First-principles data

[r2SCAN meta-GGA] Hf₂Cr₃Ir intermetallic (P6₃/mmc, #194): density of states at the Fermi level = 0.70 per eV per atom